DFT results

DFT-r2SCAN run on orthorhombic strontium tin silicide Sr2SnSi (space group Amm2) finished: unscreened plasma energy of the conduction electrons = 2.38 eV, lowest unscreened intraband plasma energy over electric-field directions = 1.58 eV, lowest plasmon energy = 11.64 eV, solar-weighted absorptance of an optically thick sample = 62 %, fraction of daylight transmitted by a 10-nm-thick film = 27 %, hyperbolic bandwidth = 0.00 eV